DFT results

## titanium(IV) oxide in Pmmn, carriers: both
a model fitted to full electron-phonon transport (PBEsol, on bands fitted to HSE06's) results
remark: not converged
maximum p-type power factor (direction-averaged, from a model fitted to full matrix elements): 11 μW/(cm K²)